First-principles data

Formula & Space group & Theory & Result \\
\hline
betaII-Li2MnSiO4 & - & HSE06 & maximum absolute local magnetic moment on Mn (atomic-sphere integration) 4.10 μ_B \\
BaCuInF7 & C2/c & HSE06 & maximum absolute local magnetic moment on Cu (atomic-sphere integration) 0.81 μ_B \\
Ac2CuO4 & I4/mmm & HSE06 & maximum absolute local magnetic moment on Cu (atomic-sphere integration) 0.68 μ_B \\
CaAgNiF6 & C2/c & HSE06 & maximum absolute local magnetic moment on Ni (atomic-sphere integration) 1.71 μ_B; maximum absolute local magnetic moment on Ag (atomic-sphere integration) 0.63 μ_B \\
Fr2CuF6 & I4/mmm & HSE06 & maximum absolute local magnetic moment on Cu (atomic-sphere integration) 0.52 μ_B; maximum absolute local magnetic moment on F (atomic-sphere integration) 0.14 μ_B \\
C10H32CuN2O14P4 & P-1 & HSE06 & maximum absolute local magnetic moment on Cu (atomic-sphere integration) 0.79 μ_B \\
K2MnF6 & P63mc & HSE06 & maximum absolute local magnetic moment on Mn (atomic-sphere integration) 2.53 μ_B \\
ZrIrP & P-62m & HSE06 & maximum absolute local magnetic moment on Ir (atomic-sphere integration) 0.20 μ_B \\